Within PBE, GeBiGaS<sub>4</sub> [I-4m2, no. 119] is found to have a cell volume of 314.1 Å³ and a number of formula units Z of 2.
Within BEEF-vdW, MoTaSe<sub>4</sub> [P-6m2, no. 187] is found to have a volume of the unit cell (Z = 1) of 139.2 Å³.